First-principles data

[r2SCAN+D3(BJ)] Hf2PSe2 in R-3m (remark: without LO-TO splitting): top zone-centre optical mode = 378 cm-1
[MACE-MPA-0 (machine-learned potential)] tetragonal YbNi2Si2 in I4/mmm, +0.75% biaxial strain in the (100) plane (remark: without LO-TO splitting): top zone-centre optical mode = 335 cm-1